Within r²SCAN, Ti₃NbC₄ in Cmmm is found to have a density of 5.66 g/cm³, an energy above competing phases of 1 meV/atom, a cohesive energy of 7.29 eV/atom and a states at Fermi level of 0.23 per eV per atom.
Within r²SCAN, MnRu3Si4 in R3 is found to have a density of 7.57 g/cm³, an energy above competing phases of 27 meV/atom, a cohesive energy of 5.67 eV/atom and a states at Fermi level of 0.48 per eV per atom.
BaDy₂CoO₅ in Pnma was studied in r2SCAN+U, where its density equals 8.06 g/cm³.
Within a learned potential, a-Te₀.₄₃Ge₀.₂₇Si₀.₁₇As₀.₁₃ is found to have a density of 4.769 g/cm³, a number density of 32.273 atoms/nm³ and a mean coordination of 3.048.
Ca₄Ta₂O₉ in P3̄c1 was studied in r2SCAN+rVV10, where its density equals 5.54 g/cm³, its energy above competing phases equals 23 meV/atom and its cohesive energy equals 6.78 eV/atom.
a-Se₀.₆₆As₀.₂Ge₀.₁₄ was studied in r2SCAN+rVV10 (remark: a learned potential made the glass), where its density equals 4.21 g/cm³.
Cu₃HfTa₃O₁₁ in C2/c was studied in r²SCAN, where its density equals 8.43 g/cm³, its energy above competing phases equals 40 meV/atom and its cohesive energy equals 6.59 eV/atom.
SrThOs₂Ir₂Si₄ in P4̄m2 was studied in r²SCAN, where its density equals 11.22 g/cm³, its energy above competing phases equals 16 meV/atom, its cohesive energy equals 6.54 eV/atom and its states at Fermi level equals 0.42 per eV per atom.